formula & symmetry & functional & real dielectric function ε$_{1}$(633 nm) & dielectric loss factor ε″ at 633 nm wavelength \\
\hline
In5Bi3 & I4/mcm & r2SCAN+rVV10 & -35 & 28 \\
Np1 Si2 & I4$_{1}$/amd & r²SCAN & -2.4 & 21 \\